compound  symmetry  system  method  result
Ta2NbGe6  C222, No. 21  -  r2SCAN meta-GGA  electrons per atom (filled shells, Ge 4p) 2.7; band centre from the Fermi level (filled shells, Ge 4p) -4.25 eV
phe-beryllium phosphorus nitride  -  T/K = 300  r2SCAN meta-GGA  frequency below which heat is carried in 100 nm grains (50%) 203 cm-1; frequency below which heat is carried in 100 nm grains (90%) 425 cm-1